formula, space group, theory, result
rhombohedral Au₂AgSi, #166, LDA, average DOS within approximately ±0.2 eV of the Fermi level 0.319 states/eV per atom; average Fermi velocity 9.164 10⁵ m/s
monoclinic K₂(SH)(SeH), #6, HSE, V/N 25.2 Å³ per atom